Calculated properties

[r2SCAN meta-GGA] CuSb2 (Pnnm): nearest neighbours (Cu–Sb) = 2.63 Å
[r2SCAN meta-GGA] Al4Ge2La2Ni (I4/mmm), +1.2% equibiaxial strain in (100): density of states within about 0.2 eV of the Fermi level = 0.505 states/eV per atom, energy relative to the unstrained cell = 3.086 meV/atom, mean in-plane stress, positive in tension = 2.009 GPa
[r2SCAN meta-GGA] AgMg2O6W (P1), T/K = 600: lattice thermal conductivity within one 100 nm grain (a) = 2.0 W/(m K), lattice thermal conductivity within one 100 nm grain (b) = 1.7 W/(m K), lattice thermal conductivity within one 100 nm grain (c) = 1.9 W/(m K)
[WC] Cl4FePd (I-4), ↑↓↑↓ spin order: largest spin moment on one atom = 3.288 μB
[r2SCAN meta-GGA] Cd2HgMgSe4 (I-42m), -2.4% equibiaxial strain in (001): lowest optical phonon at the zone centre (negative if imaginary) = 31.14 cm⁻¹
[r2SCAN meta-GGA] LaTiOSe2 (C2/m): elastic constant (C44) = 58.5 GPa, elastic constant (C55) = 39.3 GPa, elastic constant (C66) = 57.4 GPa, elastic constant (C15) = 2.2 GPa, elastic constant (C25) = -1.4 GPa, elastic constant (C35) = 10.4 GPa
[HSE06 hybrid DFT] Ni6Co2Mn6MoO24 (P-3): formation energy = -1.58 eV per atom
[r2SCAN meta-GGA] hemimorphite (Zn4Si2O7(OH)2·H2O) (remark: has imaginary modes): most imaginary phonon frequency = -96 cm-1, highest phonon frequency = 3727 cm-1, highest longitudinal phonon frequency at gamma = 3727 cm-1
[r2SCAN meta-GGA] FeN2Na2 (Ibam): volume = 12.9 Å³ per atom
[DFT (PBEsol)] O3Se5W4 (Cm): hole mass (harmonic mean over directions) = 0.740 m_e
[r2SCAN + spin-orbit coupling] Cu3GaAl2Se6 (C2), electrons: Seebeck coefficient at 600 K (doping 1e+18 per cm³) = -338 μV/K, Seebeck coefficient at 600 K (doping 1e+19 per cm³) = -159 μV/K, Seebeck coefficient at 600 K (doping 1e+20 per cm³) = -51 μV/K
[PBEsol+DMFT] CoPd2Zr (P4/mmm): largest lasting moment of a d shell in the paramagnet = 0.589 μB, largest instantaneous moment of a d shell = 1.476 μB, mass enhancement of the quasiparticles = 1.770
[TPSS] α-chromium metal, (001) plane strained biaxially by +1%, remaining dimensions unchanged: density of states within about 0.2 eV of the Fermi level = 0.694 states/eV per atom, mean Fermi velocity = 5.273 10⁵ m/s, energy relative to the unstrained cell = 4.524 meV/atom, mean in-plane stress, positive in tension = 6.490 GPa
[r2SCAN+rVV10] SeTeTi (P21/m): volume = 25.2 Å³ per atom
[r2SCAN meta-GGA] Li4AuTl3 (P4/mmm): absorption of a small sphere in water (400 to 700 nm) = 10 μm²/μm³, absorption of a small sphere in water (700 to 1350 nm) = 1.4 μm²/μm³
[r2SCAN + spin-orbit coupling] antifluorite magnesium germanide (Fm-3m) (remark: The undoped crystal's own electrons and holes change the coefficient by 10 μV/K or more up to 10¹⁹ per cm³ at 600 K and up to 10²⁰ at 900 K, and the second set's often at heavier doping and lower temperature too. Those values, of which some even have their sign reversed, hang on the gap, and on giving electrons and holes the same relaxation time. r2SCAN usually makes a gap too narrow. HSE06 gives these bands a gap of 0.44 eV): undoped conductivity over relaxation time (300 K) = 0.0018 ×10¹⁸ per Ω m s, undoped conductivity over relaxation time (600 K) = 0.21 ×10¹⁸ per Ω m s, undoped conductivity over relaxation time (900 K) = 1.4 ×10¹⁸ per Ω m s
[r2SCAN+rVV10] P63/m Si3N4(0001) on monolayer GaSe (remark: this method missed its lab check): electronic permittivity of the film along the normal = 4.10
[r2SCAN meta-GGA] P2VW (P-3m1): unscreened plasma energy of free electrons = 4.18 eV, least unscreened plasma energy over polarisations = 3.85 eV, lowest plasmon = 22.78 eV, sunlight absorbed by an opaque piece = 44 %, daylight through a 10 nm film = 21 %, width of hyperbolic range = 0.00 eV
[r2SCAN meta-GGA] AlSiY2 (Pmc21): shear modulus = 58.1 GPa, Young's modulus = 140 GPa, Poisson ratio = 0.21, density = 4.12 g/cm³, hydrostatic bulk modulus = 79.5 GPa, universal anisotropy index = 0.19
[r2SCAN meta-GGA] Ag5Ba2S6Y (C2/m): highest polar longitudinal frequency = 334 cm-1
[HSE06 hybrid DFT] CoGaNiZr (F-43m): calculated gap of one spin = 1.28 eV
[r2SCAN meta-GGA] Fe2BeP (Fm-3m): colour CIELAB (L*) = 77, colour CIELAB (a*) = -8, colour CIELAB (b*) = 0.00, colour CIELAB (C*) = 8
[r2SCAN meta-GGA] B2CeNiRu2 (Cmmm): plasma frequency = 3.37 eV, rms Fermi velocity = 2.95 ×10⁵ m/s, resistivity times mean free path = 16.7 ×10⁻¹⁶ Ω m², lowest plasma frequency = 2.93 eV, highest plasma frequency = 3.86 eV, resistivity times mean free path along best axis = 11.7 ×10⁻¹⁶ Ω m²
[r2SCAN meta-GGA] YZn4Ga3 (P4/mmm): formation energy = -0.31 eV per atom
[r2SCAN meta-GGA] BaGdZn2Ge2 (P63/mmc): largest atomic moment = 7.11 μB, magnetisation = 0.00 T, size of the spin polarisation at Fermi level = 0.00 %, lead of parallel spins over the best other order = -11 meV per magnetic atom
[r2SCAN+rVV10] C22H36CdN6O10S4 (P-1): mean Bader basin volume (N) = 9.1 Å³, mean Bader basin volume (H) = 6.0 Å³, mean Bader basin volume (Cd) = 16.1 Å³, mean Bader basin volume (C) = 7.8 Å³, mean Bader basin volume (O) = 14.9 Å³, mean Bader basin volume (S) = 27.5 Å³
[HSE06 hybrid DFT] Cs2BaV2O7 (R-3m): calculated least direct gap = 5.17 eV, calculated band gap with spin-orbit coupling = 5.09 eV
[HSE06 hybrid DFT] Cr2La2O3Se2 (I4/mmm), lattice parameters set to La2Cr2O3S2 values: magnetic moment = 0.89 μB per atom
[DFT-LDA] FeGa5Ta (P4/mmm), -1.5% equibiaxial strain in (001): volume = 14.5 Å³ per atom
[r2SCAN meta-GGA] AlZn4 (R-3m): shear modulus = 17.3 GPa, Young's modulus = 48.7 GPa, Poisson ratio = 0.41, density = 6.52 g/cm³, hydrostatic bulk modulus = 87.1 GPa, universal anisotropy index = 8.1
[HSE06 hybrid DFT] MgO9V3 (C2/c): calculated band gap = 1.12 eV
[r2SCAN + spin-orbit coupling] AsBiS3 (Pnma), p-type carriers (remark: The undoped crystal's own electrons and holes change the coefficient by 10 μV/K or more up to 10¹⁹ per cm³ at 900 K, and the second set's often at heavier doping and lower temperature too. Those values hang on the gap, and on giving electrons and holes the same relaxation time. r2SCAN usually makes a gap too narrow. HSE06 gives these bands a gap of 1.29 eV): highest power factor over relaxation time (300 K) = 16 ×10¹⁰ W/(m K² s), highest power factor over relaxation time (600 K) = 28 ×10¹⁰ W/(m K² s), highest power factor over relaxation time (900 K) = 35 ×10¹⁰ W/(m K² s)